Formula, Symmetry, System, Theory, Remark, Result
V2AgO6, "P-1, #2", -, LDA, -, maximum spin magnetic moment on a single atom 0.330 Bohr magnetons
I-Cu2WS4, I-42m, -, r2SCAN+rVV10, -, ΔE_f -0.53 eV/atom
amorphous La88Si12 oxynitride with 18% N, -, -, r2SCAN+rVV10, a learned potential made the glass, mass density 5.94 g cm⁻³
δ-Ni2Si (001)/orthorhombic barium zinc fluoride (010) interface, -, -, r2SCAN+rVV10 with HSE06 band edges, this method failed a lab check: a barrier's change between two metals on one substrate, Schottky barrier height for electrons 1.55 eV; Schottky barrier height for holes 5.61 eV
Sr2NiRhCu6, "R-3, #148", -, r2SCAN, -, calculated band gap 0.00 eV
C12H11FeNO5S, "P-1, #2", -, r2SCAN+rVV10, -, electron effective mass 11.00 m_e
Ge5Si, "C2/m, #12", "(110) facet, 7.6 Å film, hydrogen-capped", HSE06, -, surface IP 5.16 eV
CuTaO3, "R-3c, #167", -, r2SCAN+rVV10, -, ρ 8.90 g cm⁻³; energy of cohesion 6.48 eV/atom
Cs3La3US8, "R-3m, #166", -, r2SCAN+rVV10, -, EFG tensor eigenvalue V_zz for Cs -12.9 ×10²¹ V/m²; EFG asymmetry parameter η at the Cs site 0.31; absolute value of eQV_zz/h at the cesium nucleus 1.07 MHz; highest ν_NQR(Cs) 0.228 MHz; EFG tensor eigenvalue V_zz for La 8.70 ×10²¹ V/m²; EFG asymmetry parameter η at the La site 0.16
CaCu5-type LaNi5, P6/mmm, -, optB86b-vdW, -, total magnetic moment per atom 0.23 μ_B/atom
CaYPTe, "R3m, #160", -, r2SCAN, -, elastic stiffness coefficient c13 35.25 GPa; elastic stiffness coefficient c33 102.4 GPa; elastic stiffness coefficient c44 44.89 GPa; Poisson's ratio (Voigt–Reuss–Hill average) 0.219; longitudinal sound velocity v_l (polycrystalline) 5.103 km/s; isotropic aggregate V_S 3.060 km/s
RaSrTe2, "R-3m, #166", -, r2SCAN+rVV10, -, calculated minimum direct energy gap 2.53 eV; calculated electronic band gap E_g with SOC included 1.78 eV
HoTiGe, "P4/nmm, #129", "(001) facet, 7.6 Å film", PBEsol, -, mean nearest-neighbour (NN) spacing 2.789 angstrom; film thickness t from the outermost nuclear positions 5.135 angstrom; minimum distance between any two atoms 2.715 angstrom
Bi6NbO12, "R-3, #148", -, r2SCAN, -, total magnetic moment per atom 0.00 μ_B/atom
ordered Hf0.5Zr0.5Au, "P4mm, #99", -, r2SCAN, -, density of states at the Fermi level with spin-orbit coupling 0.52 per eV per atom
Li4NAt, "Pbcm, #57", -, r2SCAN, -, mean Bader basin volume V_Bader of Li 4.2 Å3; mean Bader basin volume V_Bader of N 38.8 Å3; mean Bader basin volume V_Bader of At 57.6 Å3